First-principles data

Formula; Symmetry; Functional; Total magnetic moment per formula unit [μB]
Cd3TeO6; P21/c; DFT-r2SCAN; 0.00
Hf2GeSi3; I-4m2, #119; DFT-r2SCAN; 0.00
CsLiH2; P4/nmm, #129; DFT-PBE; 0.00
CaCu5-type LaCo5; P6/mmm, #191; WC; 6.81